DFT results

[HSE06 hybrid DFT] Ba2LaTaSe6 (R-3): unit cell volume (hexagonal axes, 30 atoms) = 923.1 Å³
[BEEF-vdW] Bi₁₂GeO₂₀ (I23, No. 197): cell volume V = 1123 Å³, number of atoms in the cell = 66
[r²SCAN+D3] Co2Si (Pnma): volume of the conventional unit cell (Z = 4) = 123.4 Å³
[r²SCAN+rVV10] MoB₂S₄ (P-3m1, No. 164): cell volume = 218.4 Å³, number of atoms in the cell = 14
[HISS] SbGa₂Al₃As₆ (P3m1, No. 156): cell volume = 290.5 Å³, number of formula units Z = 1
[r2SCAN meta-GGA] Pt₂AuCu₅ (I4/mmm, No. 139): unit cell volume (Z = 2) = 212.9 Å³, volume per atom = 13.31 Å³
[r2SCAN meta-GGA] LaMn₄Sn₆ (I-42m, No. 121): unit-cell volume (Z = 2) = 492.8 Å³
[r2SCAN meta-GGA] GdP5 (P21/m): unit cell volume = 248.8 Å³, number of atoms in the cell = 12
[mBEEF] InGaSb₂ (P3m1, No. 156): cell volume = 129.2 Å³, number of atoms in the cell = 4, volume per atom = 32.29 Å³
[PBEsol+D3] AlAsO₄ (Cmmm, No. 65): cell volume (Z = 2) = 108.7 Å³
[SevenNet-0 (machine-learned potential)] BaSnRu₂O₆ (Imm2, No. 44): cell volume V (Z = 2) = 265.4 Å³
[r²SCAN+rVV10] LiInSe₂ (Pna2₁, No. 33): conventional cell volume (16 atoms) = 414.9 Å³, volume per atom = 25.93 Å³
[vdW-DF-cx] C15 LaAl₂: cell volume (24 atoms) = 529.1 Å³
[DFT (PBEsol)] Y3Al2InN6 (P31m): unit cell volume (12 atoms) = 177.5 Å³, volume per atom = 14.79 Å³
[r2SCAN meta-GGA] Cs₂MgCdBr₆ (P-3m1, No. 164): cell volume V (10 atoms) = 342.2 Å³
[r²SCAN+rVV10] Cs₂Sc₂TiS₆ (C2/m, No. 12): unit cell volume (22 atoms) = 573.8 Å³
[PET-OMat-S (machine-learned potential)] Cd₃AsCl₃ (Pm, No. 6): cell volume V = 236.0 Å³, number of formula units Z = 1
[WC] Mg3Zn5Ge4 (P-43m): volume of the conventional unit cell = 225.6 Å³, number of formula units Z = 1, volume per atom = 18.80 Å³
[r²SCAN+rVV10] TiO(OH)₂ (Ima2, No. 46): conventional cell volume = 205.9 Å³, number of formula units Z = 4
[r²SCANh] Li₂In₂GeS₆ (Cc, No. 9): unit cell volume (44 atoms) = 1008 Å³
[r2SCAN meta-GGA] SrPt3O6 (Cmmm): unit cell volume (Z = 2) = 247.2 Å³
[DFT (PBEsol)] Hf2NH (P-3m1): unit cell volume (4 atoms) = 45.56 Å³
[MACE-MPA-0 (machine-learned potential)] Mn₃RuIn₄Sn₄ (P4, No. 75): conventional cell volume = 245.5 Å³, number of formula units Z = 1
[r2SCAN meta-GGA] CaY₂SnO₆ (R3, No. 146): unit-cell volume (hexagonal axes, 30 atoms) = 416.5 Å³, volume per atom = 13.88 Å³
[r2SCAN meta-GGA] BaGaSn (P3m1, No. 156): unit cell volume (3 atoms) = 96.00 Å³
[r²SCAN+D3(BJ)] 1T-SnSe₂: cell volume V = 78.82 Å³, number of atoms in the cell = 3
[DFT (PBEsol)] B5Al3N8 (P3m1): volume of the conventional unit cell (Z = 1) = 121.5 Å³
[r²SCAN+U] BaSrFe₄O₈ (P-31m, No. 162): cell volume V (14 atoms) = 208.5 Å³, volume per atom = 14.89 Å³
[r²SCAN+SOC] Mg₂Pb₃S₅ (R-3m, No. 166): cell volume V (hexagonal axes, Z = 3) = 686.2 Å³
[PET-MAD-S 1.6 (machine-learned potential)] PdAl (P2₁3, No. 198): cell volume V (Z = 4) = 115.2 Å³
[r²SCAN+rVV10] BaH₂BO₃(OH) (P2₁, No. 4): volume of the conventional unit cell (Z = 2) = 169.7 Å³
[HSE06 hybrid DFT] MgGe₂S₂Se (Immm, No. 71): unit cell volume (12 atoms) = 239.7 Å³, volume per atom = 19.98 Å³